DFT results

Q: What does PBEsol give for chalcopyrite GaInP2 (space group I-42d)?
A: The volume of the unit cell is 361.0 Å³, the number of formula units Z is 4 and the volume per atom is 22.57 Å³.